DFT results

We ran r²SCAN on SnInSr2 (Fm-3m) (remark: metallic, and in good metals electrons carry most of the heat) and found that its B/G is 2.32, its longitudinal sound velocity is 3.16 km s⁻¹, its sound velocity v_T (shear mode) is 1.65 km s⁻¹, its Debye velocity is 1.85 km s⁻¹, its characteristic Debye temperature Θ is 171 K and its κ_ph,min is 0.35 W/mK.